First-principles data

According to r²SCAN+rVV10, CsTl2BS3 in P2_1/m has a Cs 5p orbital occupancy per atom of 5.9, an occupied Cs 5p band centre relative to the VBM of -8.00 eV, a Tl 6s orbital occupancy per atom of 1.8, an occupied Tl 6s band centre relative to the VBM of -4.31 eV, a Tl 6p orbital occupancy per atom of 1.0 and a B 2p orbital occupancy per atom of 2.3.

At the r²SCAN with HSE06 band edges level, Er on Li's site in K2LiGaF6 in Fm-3m shows a number of unpaired non-4f electrons (q = +2) of 0.00, a number of unpaired non-4f electrons (q = +1) of 1 and a number of unpaired non-4f electrons (q = 0) of 0.00.